formula  space group  functional  result
NbCo  Pmma  MACE-MPA-0 (machine-learned potential)  cell volume 56.98 Å³; number of formula units Z 2
Zr3HfO8  Pmm2  PBEsol  volume of the conventional unit cell 132.2 Å³; number of formula units Z 1
Ba₂SrP₂O₆  C2/m, no. 12  PBEsol  conventional cell volume 341.3 Å³; number of atoms in the cell 22
SrBi₂S₆  P3̄1m, no. 162  PBEsol  volume of the conventional unit cell 245.3 Å³; number of formula units Z 1
ordered Ba₀.₅Sr₀.₅TiO₃  R3m, no. 160  SevenNet-0+D3(BJ) (machine-learned potential)  volume of the unit cell (hexagonal axes, 30 atoms) 377.2 Å³
Rb₃TaS₄  Pnma, no. 62  r2SCAN+rVV10  cell volume V (Z = 4) 1007 Å³; volume per atom 31.48 Å³
W₅Mo₄  I4/mmm, no. 139  HSE06  cell volume V (18 atoms) 281.6 Å³
La₃Hf₂ScGa₆  Cmmm, no. 65  r2SCAN  cell volume (24 atoms) 531.9 Å³; volume per atom 22.16 Å³
Cs₂SnGeBr₃Cl₃  Pmmm, no. 47  MACE-MPA-0 (machine-learned potential)  cell volume V 356.8 Å³; number of formula units Z 1
Fe₂IrZn  P4/mmm, no. 123  r2SCAN  volume of the conventional unit cell 51.98 Å³; number of atoms in the cell 4
CsVS₂  C2/c, no. 15  SevenNet-l3i5 (machine-learned potential)  conventional cell volume (16 atoms) 513.6 Å³; volume per atom 32.10 Å³
TaICl  F4̄3m, no. 216  HSE06+D3  unit-cell volume 1108 Å³; number of formula units Z 16
W  Im-3m  PET-MAD-S 1.6 (machine-learned potential)  unit cell volume (2 atoms) 31.87 Å³
InGeO₃  P3̄1m, no. 162  PET-MAD-S 1.6+D3(BJ) (machine-learned potential)  conventional cell volume (10 atoms) 144.6 Å³
Sc₃IrGa₂AlGe₂  Amm2, no. 38  PBEsol  volume of the unit cell (18 atoms) 306.5 Å³; volume per atom 17.03 Å³
Hg₃Cd₄Te₆I₂  Cm, no. 8  r2SCAN+rVV10  unit cell volume 1066 Å³; number of formula units Z 2; volume per atom 35.55 Å³
YAgPuS₄  Imma, no. 74  r2SCAN+rVV10  cell volume 700.3 Å³; number of formula units Z 4
RuCuAl  F4̄3m, no. 216  PET-OMat-S (machine-learned potential)  conventional cell volume 182.3 Å³; number of atoms in the cell 12; volume per atom 15.19 Å³
MgCdZn2O4  Pm  MACE-MPA-0 (machine-learned potential)  volume of the unit cell 107.1 Å³; number of formula units Z 1
NbB₁₂  Fm3̄m, no. 225  r2SCAN  volume of the unit cell 395.6 Å³; number of atoms in the cell 52
Ti₃CrCuTe₈  R3m, no. 160  PBEsol  unit cell volume (hexagonal axes) 981.8 Å³; number of atoms in the cell 39
Ga2Ge  I4/mcm  MACE-MPA-0 (machine-learned potential)  unit-cell volume 239.0 Å³; number of atoms in the cell 12; volume per atom 19.92 Å³
Ba₅Ga  P4/mmm, no. 123  r2SCAN+SOC  unit cell volume 328.3 Å³; number of atoms in the cell 6
LiFeTcI₆  C2, no. 5  r2SCAN  unit-cell volume 615.2 Å³; number of atoms in the cell 18; volume per atom 34.18 Å³
Ca2Ru  Fm-3m  LDA  volume of the unit cell 296.6 Å³; number of atoms in the cell 12
MgZrN₂  I4₁/amd, no. 141  LDA  unit cell volume (16 atoms) 178.0 Å³; volume per atom 11.13 Å³
AgInZrTe₃  P2₁/m, no. 11  r2SCAN+rVV10  unit cell volume (12 atoms) 349.3 Å³; volume per atom 29.11 Å³
Cu2CdGeSe2S2  P1  PET-OMat-S (machine-learned potential)  cell volume 176.6 Å³; number of formula units Z 1
TiGeO₄  Cmmm, no. 65  rigid-ion Morse (force field)  volume of the conventional unit cell (Z = 2) 119.1 Å³
BaN₂  C2/c, no. 15  r2SCAN  volume of the unit cell (12 atoms) 223.0 Å³
VWC2  P-6m2  r2SCAN  unit cell volume (Z = 1) 45.43 Å³
GeGaSb₃Te₇  P3m1, no. 156  rev-vdW-DF2  unit cell volume 364.9 Å³; number of formula units Z 1